Simulation summary

At the HSE level, the (001) surface of Pb2(SO4)F2 (C2/c) (ending in Pb over O, from the bulk band edges) shows an E_vac − E_CBM of 1.30 eV.
According to HSE, Mg2SrP2 (#164) has a computed direct band gap of 2.99 eV and a computed band-gap energy (incl. SOC) of 2.09 eV.